Calculated properties

Dy₂O₂(CN₂) (P-3m1), electrons
functional: r2SCAN+SOC
S (900 K, doping 1e+18 cm⁻³): -639 uV/K
S (900 K, doping 1e+19 cm⁻³): -442 uV/K
S (900 K, doping 1e+20 cm⁻³): -256 uV/K
S (900 K, doping 1e+21 cm⁻³): -125 uV/K

Ba₂ZnB₂S₆ (C2/m)
functional: HSE
calculated smallest direct gap: 2.10 eV
calculated E_g (with SOC): 2.06 eV

Rb2LiUBr6 (Fm-3m)
functional: r2SCAN+U
U spin moment magnitude (with SOC): 2.66 Bohr magnetons
total spin magnetic moment with spin-orbit coupling: 2.90 μB per formula unit

ordered TiSe₀.₅S₀.₅ (Imma), in the Zr₂SeS lattice
functional: GGA-PBEsol
lowest zone-center optical phonon frequency (negative if imaginary): -69.20 cm-1

Sr₂LaRh₄Sb₃ (P-4m2)
functional: r²SCAN
Bader volume averaged over Sr sites: 19.3 Å3
Bader volume averaged over La sites: 21.6 Å3
Bader volume averaged over Rh sites: 23.7 Å3
Bader volume averaged over Sb sites: 25.9 Å3

Cs₂S₂O₆ (P6₃mc)
functional: HSE
calculated smallest direct gap: 6.95 eV
calculated E_g (with SOC): 6.95 eV

LaBi5O9 (Cm), holes
functional: r2SCAN+SOC
remark: The undoped crystal's own electrons and holes change the coefficient by 10 μV/K or more up to 10¹⁸ per cm³ at 900 K, and the second set's often at heavier doping and lower temperature too. Those values hang on the gap, and on giving electrons and holes the same relaxation time. r2SCAN usually makes a gap too narrow. HSE06 gives these bands a gap of 2.06 eV
S (900 K, doping 1e+18 cm⁻³): 740 uV/K
S (900 K, doping 1e+19 cm⁻³): 554 uV/K
S (900 K, doping 1e+20 cm⁻³): 354 uV/K
S (900 K, doping 1e+21 cm⁻³): 151 uV/K

Nb3Rh (Fm-3m)
functional: r²SCAN
ħω_p: 4.29 eV
RMS Fermi velocity: 4.51 ×10⁵ m/s
ρ_0λ product: 13.1 ×10⁻¹⁶ Ω m²